{"compound": "TiAu4", "space_group": "I4/m", "system": "at 300 K", "method": "r²SCAN", "cubic forces at classical thermal displacements percent of harmonic": 19, "four phonon percent of heat carrying phonons scattering": 12, "tunnelling percent of conductivity": 5}
{"compound": "PtVO4", "space_group": "I41md", "method": "r²SCAN", "largest spin moment within a sphere [μB]": 0.84, "best other order less best altermagnet [meV per magnetic atom]": -18}
{"compound": "BaAuGe", "space_group": "P63/mmc", "method": "r²SCAN", "Curie Weiss temperature [K]": 15}
{"compound": "MgRuB", "space_group": "Cmcm", "method": "r²SCAN", "mean interband ε2 from 800 to 2500 nm": 9.0}